DFT results

Task: estimate the r2SCAN result for Sc$_3$IrO$_6$ (space group R$\bar{3}$, rhombohedral).
Answer: net magnetic moment μ 0.00 μ_B/atom

Q: What does r²SCAN+D3 give for Rb$_2$Te$_2$ (space group P$\bar{6}$2m, hexagonal)?
A: The net magnetic moment μ is 0.00 μ_B/atom.

Task: estimate the HSE03 result for Mn$_2$Zr$_2$CGe$_2$(100) (space group I4/mmm, tetragonal) (7.6 Å thick layer).
Answer: net magnetic moment μ 1.06 μ_B/atom

Task: estimate the r2SCAN result for Mg$_2$Fe$_2$Re$_2$O$_9$ (space group P$\bar{3}$c1, trigonal).
Answer: net magnetic moment μ 0.00 μ_B/atom

Q: What does r2SCAN give for Fe$_5$Co$_2$ (space group R$\bar{3}$m, rhombohedral)?
A: The net magnetic moment μ is 2.47 μ_B/atom.

Q: What does r2SCAN give for V$_3$Ni$_7$ (space group C2/m, monoclinic)?
A: The net magnetic moment μ is 0.30 μ_B/atom.

Task: estimate the r2SCAN result for Ti$_6$MnGe (space group P2$_1$/m, monoclinic) (remark: the magnetic order is undecided).
Answer: net magnetic moment μ 0.21 μ_B/atom

Q: What does HSE06 give for CoNi (space group Pnma, orthorhombic) (remark: doubtful: the cell isn't fully relaxed)?
A: The net magnetic moment μ is 1.39 μ_B/atom.
As measured, Co0.5Ni0.5 (alloy, fcc, Fm-3m) has a saturation moment per atom of 1.173 μB (298 K).